Computed values

When Ni2SeTe2 [P-1] is calculated with PBEsol+DMFT, the Sommerfeld coefficient γ is 8.180 mJ/(mol K²).

We ran r2SCAN on Ca₆Pd₅Sn [Immm, No. 71] and found that its distance to the convex hull is 72 meV atom⁻¹, its cohesive energy of the solid is 3.66 eV per atom, its DOS at E_F is 0.41 per eV per atom, its bare Sommerfeld coefficient is 11.5 mJ/(mol K²), its volumetric mass density is 5.47 g/cm3 and its formation enthalpy with spin-orbit coupling is -0.636 eV per atom.